Computed values

Calculations on thortveitite-type magnesium diphosphate with hybrid DFT (HSE06) yield a cell volume V of 235.4 Å³ and a number of atoms in the cell of 22.
With hybrid DFT (HSE06), we obtain for Na2CaSnSTe3 in Cm a cell volume V of 600.5 Å³ and a number of formula units Z of 2.
Calculations on GaBP2 in #115 with DFT (LDA) yield a cell volume V (Z = 1) of 61.48 Å³ and a volume per atom of 15.37 Å³.
Calculations on lanthanum oxyselenide in #164 with PET-OMat-S (machine-learned potential) yield a cell volume V of 104.6 Å³, a number of formula units Z of 1 and a volume per atom of 20.91 Å³.
Calculations on ZrSnO4 in I41md with MACE-MPA-0 (machine-learned potential) yield a cell volume V of 313.4 Å³ and a number of atoms in the cell of 24.
Calculations on SbNS2F6 in C2/m with HSE06+D3 (remark: doubtful: two programs disagree under rev-vdW-DF2) yield a cell volume V of 352.9 Å³ and a number of atoms in the cell of 20.
With MACE-MPA-0 (machine-learned potential), we obtain for InFeCrO4 in R3m a cell volume V (hexagonal axes, Z = 3) of 264.1 Å³.
Calculations on Ba8BiSb3At4 in R-3m with r2SCAN+rVV10 yield a cell volume V (hexagonal axes) of 2247 Å³, a number of atoms in the cell of 48 and a volume per atom of 46.82 Å³.
Calculations on Mn5Si3-type Zr5Si3 in P63/mcm with MACE-MPA-0 (machine-learned potential) yield a cell volume V (Z = 2) of 304.7 Å³.
Calculations on Fe2CoNi in #166 with DFT (PBEsol) yield a cell volume V (hexagonal axes, Z = 3) of 128.9 Å³ and a volume per atom of 10.74 Å³.
With r2SCAN+rVV10, we obtain for 1T-zirconium ditelluride in #164 a cell volume V of 93.24 Å³ and a number of atoms in the cell of 3.
With MACE-MPA-0 (machine-learned potential), we obtain for Cu3AsSe4 in P-43m a cell volume V (8 atoms) of 178.6 Å³.
With DFT (r2SCAN), we obtain for HfZr2Ir3 in Cmcm a cell volume V of 433.0 Å³ and a number of atoms in the cell of 24.
Calculations on Sr5Ru3H16 in #160 with DFT (r2SCAN) yield a cell volume V (hexagonal axes, 216 atoms) of 2603 Å³.
Calculations on Zr7TaC4 in #156 with HSEsol yield a cell volume V (Z = 1) of 197.2 Å³ and a volume per atom of 16.43 Å³.
Calculations on Cs2CdZnO3 in #7 with SevenNet-l3i5+D3(BJ) (machine-learned potential) yield a cell volume V (14 atoms) of 268.3 Å³.
Calculations on Hf2WTiSi4 in #25 with BEEF-vdW yield a cell volume V of 131.4 Å³ and a number of formula units Z of 1.
Calculations on Bi2S2Se in #166 with rVV10 yield a cell volume V (hexagonal axes, Z = 3) of 418.6 Å³ and a volume per atom of 27.91 Å³.
With EAM (force field), we obtain for D03 WTa3 in #225 a cell volume V of 277.4 Å³, a number of formula units Z of 4 and a volume per atom of 17.34 Å³.
Calculations on SiB6 in Pm-3m with vdW-DF-cx yield a cell volume V of 70.63 Å³, a number of atoms in the cell of 7 and a volume per atom of 10.09 Å³.
With GFN1-xTB (tight binding), we obtain for ordered Sn0.25Si0.75 in #164 a cell volume V of 192.9 Å³ and a number of atoms in the cell of 8.
With r2SCAN+SOC, we obtain for InLaAu2Zn2 in #12 a cell volume V (Z = 2) of 250.6 Å³.
Calculations on RuZn4 in I4/m with DFT (r2SCAN) yield a cell volume V of 136.3 Å³ and a number of formula units Z of 2.
Calculations on B1 hafnium mononitride with MS-PBEl yield a cell volume V of 91.90 Å³ and a number of formula units Z of 4.